With r2SCAN meta-GGA, we obtain for a random solid solution of Al0.733Ru0.267As [F-43m] an energy of formation of -0.31 eV/atom.

Calculations on InLa2Rh4Sb3 [P-4m2] with r2SCAN meta-GGA yield a magnetisation of 0.044 T and a spin polarisation at Fermi level of 22 %.

With SevenNet-0 (machine-learned potential), we obtain for ScCo3Al2 [P4/mmm] an elastic constant C44 of 102.5 GPa, a Poisson's ratio (Hill average) of 0.340, a longitudinal speed of sound in a polycrystal of 6.724 km/s, a transverse speed of sound in a polycrystal of 3.310 km/s and an elastic Debye temperature of 471.5 K.

With HSE06 hybrid DFT, we obtain for Ta4Ti [R-3m] (remark: without LO-TO splitting) a top optical phonon of 178 cm-1.

Calculations on SiSn [P3m1] ((0001) biaxial strain, ε = -1.5%) with r2SCAN meta-GGA yield a hole mass (harmonic mean over directions) of 0.142 m_e, an energy relative to the unstrained cell of 6.067 meV/atom and a mean in-plane stress, positive in tension of -2.430 GPa.

Calculations on FeGa2Te4 [P-42m] (under uniaxial strain of -3.6% in the [001] direction) with r2SCAN meta-GGA (remark: not the ground state) yield a largest spin moment on one atom of 3.395 μB.

With r2SCAN meta-GGA, we obtain for Be2(BO3)Cl [R-3c] an energy above hull of 0.0 meV/atom, a cohesive energy of 5.98 eV/atom and a density of 2.11 g/cm³.

With r2SCAN meta-GGA, we obtain for O5Se2Sr [P-1] a rms displacement at 298 K (O, a) of 0.125 Å, a rms displacement at 298 K (O, b) of 0.126 Å and a rms displacement at 298 K (O, c) of 0.129 Å.

With r2SCAN+rVV10, we obtain for Ca2Zn2Sb3 [C2/m] a calculated least direct gap of 0.24 eV and a calculated band gap with spin-orbit coupling of 0.14 eV.

With r2SCAN with spin–orbit coupling, we obtain for hole carriers in AsMgS3 [C2/m] a Seebeck coefficient at 600 K (doping 1e+18 per cm³) of 787 μV/K, a Seebeck coefficient at 600 K (doping 1e+19 per cm³) of 589 μV/K, a Seebeck coefficient at 600 K (doping 1e+20 per cm³) of 391 μV/K and a Seebeck coefficient at 600 K (doping 1e+21 per cm³) of 196 μV/K.

Calculations on CuHfSe3Tl(010) [Cmcm] (top layer a half layer of Tl, then 2 Se) with r2SCAN meta-GGA yield a tensile surface stress averaged over directions of 0.2 N/m.

Calculations on Cr6Si6Y [Amm2] with r2SCAN meta-GGA yield an elastic constant (C11) of 352 GPa, an elastic constant (C12) of 26.2 GPa, an elastic constant (C13) of 29.2 GPa, an elastic constant (C22) of 173 GPa, an elastic constant (C23) of 1.6 GPa and an elastic constant (C33) of 208 GPa.

Calculations on NaRbSe [P4/nmm] with MACE-MPA-0 (machine-learned potential) yield a volume of 31.8 Å³/atom.

Calculations on Ag3AsSe3 [R3c] with r2SCAN meta-GGA (remark: has imaginary modes) yield an electronic permittivity of 8.93, a refractive index of 2.99, a birefringence of 0.376, a reflectance below the gap of 0.249, an electronic polarisability of 29.0 Å³ per formula unit and a highest polar longitudinal frequency of 244 cm-1.

With r2SCAN meta-GGA, we obtain for O7SbSc3 [Cmcm] an electrons per atom (filled shells, Sc 3d) of 1.1, a band centre from the valence band top (filled shells, Sc 3d) of -2.63 eV, an electrons per atom (filled shells, Sb 5s) of 0.6, a band centre from the valence band top (filled shells, Sb 5s) of -8.25 eV, an electrons per atom (filled shells, Sb 5p) of 1.0 and a band centre from the valence band top (filled shells, Sb 5p) of -5.10 eV.

With r2SCAN meta-GGA, we obtain for ScCu2Al [Fm-3m] an elastic constant (C11) of 168 GPa, an elastic constant (C12) of 94.2 GPa and an elastic constant (C44) of 76.3 GPa.

With r2SCAN meta-GGA, we obtain for Fe3Ni [I4/mmm] a reflectance (450 nm) of 55 %, a reflectance (550 nm) of 58 %, a reflectance (633 nm) of 59 % and a reflectance (650 nm) of 60 %.

Calculations on LaCoO3 [R-3c] with r2SCAN+U yield a density of 7.32 g/cm³. When it is measured, the density is 7.3 g/cm³ (perovskite, from unit-cell volume).

With the study of a defect (r2SCAN+rVV10, against HSE06's band edges), we obtain for a substitutional gallium impurity at the germanium site in Br12Ge3Sc2 [Pm] a dopant's formation energy in mid-gap of 0.92 eV.

With r2SCAN meta-GGA, we obtain for CaY2Pd3 [P4/mmm] a unscreened plasma energy of free electrons of 5.59 eV, a lowest plasmon of 10.08 eV, a plasmonic quality −ε1/ε2 at 633 nm of 0.97, a sunlight absorbed by an opaque piece of 37 %, a daylight through a 10 nm film of 49 % and a width of hyperbolic range of 0.00 eV.

With HISS, we obtain for C4H12Pb [Pnma] a mean electron mass of 0.57 m_e.

With r2SCAN0, Reuss's bound, as under hydrostatic pressure, we obtain for CuSe3Br [Pmna] a bulk modulus of 16 GPa.

Calculations on amorphous Ge35Te52S13 with r2SCAN with HSE06's shift (remark: a learned potential made the glass; this method failed a lab check: Tauc gap, between like materials) yield a calculated Tauc gap of 0.585 eV.

Calculations on Sr2Ag5Ga2 [P4/mmm] with r2SCAN meta-GGA yield a plasma frequency of 4.70 eV, a rms Fermi velocity of 6.80 ×10⁵ m/s, a resistivity times mean free path of 16.7 ×10⁻¹⁶ Ω m², a lowest plasma frequency of 4.58 eV, a highest plasma frequency of 4.76 eV and a resistivity times mean free path along best axis of 16.7 ×10⁻¹⁶ Ω m².